ScLiO2 in R-3m was studied in OFR2, where its unit cell volume (hexagonal axes) equals 149.1 Å³, its number of formula units Z equals 3 and its volume per atom equals 12.43 Å³.
Within r2SCAN+D3(BJ)-ATM, TaGe in P-6m2 is found to have a unit cell volume of 33.28 Å³, a number of atoms in the cell of 2 and a volume per atom of 16.64 Å³.
Y2Mn3N4 in P-1 was studied in r2SCAN, where its unit cell volume (Z = 2) equals 234.0 Å³.
Within PBE+D3, KAg11V4O16 in Pbca is found to have a unit cell volume of 1830 Å³, a number of atoms in the cell of 128 and a volume per atom of 14.30 Å³.
V8MoW3Ni4 in I4/mmm was studied in r2SCAN+rVV10, where its unit cell volume equals 418.9 Å³ and its number of formula units Z equals 2.
Within r2SCAN+D3(BJ), Ti4SnSe10 in P-3m1 is found to have a unit cell volume of 342.3 Å³ and a number of atoms in the cell of 15.
Within r2SCAN+rVV10, TeSe2 in R-3m is found to have a unit cell volume (hexagonal axes) of 252.3 Å³, a number of atoms in the cell of 9 and a volume per atom of 28.03 Å³.
ZnGeS2 in P4mm was studied in LDA, where its unit cell volume equals 77.63 Å³ and its number of formula units Z equals 1.
Mn2RuAuSb2 in P-4m2 was studied in r2SCAN, where its unit cell volume (Z = 1) equals 121.4 Å³.
Within r2SCAN+rVV10, LaBiCl6 in P-6 is found to have a unit cell volume (8 atoms) of 205.0 Å³.
BaPt2Al2 in P4/nmm was studied in MACE-MPA-0 (machine-learned potential), where its unit cell volume (Z = 2) equals 215.3 Å³.
Cu2CrS4 in P-42m was studied in rVV10, where its unit cell volume (7 atoms) equals 143.3 Å³ and its volume per atom equals 20.47 Å³.
Within HSE06, RbGeIO6 in P312 is found to have a unit cell volume of 141.6 Å³, a number of atoms in the cell of 9 and a volume per atom of 15.73 Å³.
Within PBE, RuCoNiSi6 in P3m1 is found to have a unit cell volume of 124.6 Å³ and a number of atoms in the cell of 9.
Within r2SCAN+rVV10, TmCoC in P42/mmc is found to have a unit cell volume (6 atoms) of 86.46 Å³.
Pd2Ni2GeSi in P4mm was studied in PET-OMat-S (machine-learned potential), where its unit cell volume (6 atoms) equals 79.97 Å³.